Computed values

AlAs; r2SCAN+D3; static permittivity 10; vs measured: static permittivity = 10.1 (zincblende, 298 K)
Zn8Si18O41(BO3)2 (C2); r2SCAN; static permittivity 4
Tl3TaSe4 (I-43m); r2SCAN and r2SCAN+rVV10; static permittivity 18
LaBiO2Se (I4mm); r2SCAN; static permittivity 42
Cu4TiS4 (I-42m); r2SCAN; static permittivity 10
ordered Ba0.5Sr0.5SnN2 (I-4); r2SCAN; static permittivity 16
MnSiF6 (R-3); r2SCAN+U and HSE06; static permittivity 5
MnTi2GeO6 (R3); r2SCAN+U and HSE06; static permittivity 33